Calculated properties

1. beta-Na₂ThF₆: crystal optics for second-harmonic generation (r2SCAN's bands, shifted to HSE06's gap) shortest phase-matched second-harmonic wavelength 229 nm, birefringence Δn at 1064 nm 0.043